Calculated properties

CrRh4Zn3 (P4/mmm) by DFT (r2SCAN) -> elastic constant (C11) 336 GPa, elastic constant (C12) 102 GPa, elastic constant (C13) 163 GPa, elastic constant (C33) 271 GPa, elastic constant (C44) 118 GPa, elastic constant (C66) 58.5 GPa